Calculated properties

Cu2In2Se3S (C2) | r2SCAN meta-GGA | volume of the conventional unit cell: 378.9 Å³ | number of formula units Z: 2 | volume per atom: 23.68 Å³
monoclinic Zn$_{11}$Mn$_{6}$Fe$_{6}$O$_{32}$ (C2/m, no. 12) | r²SCAN+U | unit cell volume (Z = 2): 1160 Å³ | volume per atom: 10.55 Å³
tetragonal FeCo$_{2}$Ni$_{2}$ (I4/mmm, no. 139) | PET-OMat-S (machine-learned potential) | cell volume (10 atoms): 110.1 Å³
TiNb7N8 (Pmmm) | DFT (PBEsol) | cell volume V (Z = 1): 165.6 Å³ | volume per atom: 10.35 Å³
Cs3KAuI2Cl (Pm) | DFT (PBEsol) | unit cell volume: 369.9 Å³ | number of atoms in the cell: 8
fluorite-type PtAl2 (Fm-3m) | DFT (PBE) | unit-cell volume (Z = 4): 213.2 Å³ | volume per atom: 17.76 Å³
CrMnB3 (Cmcm) | r2SCAN meta-GGA | unit cell volume: 161.0 Å³ | number of formula units Z: 4
orthorhombic VWRhNi (Pmmm, no. 47) | mBEEF | conventional cell volume (Z = 1): 51.82 Å³